{"formula": "cubic ScTiNi4", "sg": "#216", "xc": "DFT (r2SCAN)", "volume per atom [Å^3/atom]": 12.8}
{"formula": "SnCd4Se5", "sg": "I-4", "xc": "PET-MAD-S 1.6 (machine-learned potential)", "volume per atom [Å^3/atom]": 30.6}
{"formula": "monoclinic Y4GaTe2S", "sg": "#10", "xc": "r2SCAN+rVV10", "volume per atom [Å^3/atom]": 26.2}
{"formula": "hexagonal Mn2GeAs", "sg": "#187", "xc": "DFT (r2SCAN)", "volume per atom [Å^3/atom]": 16.7}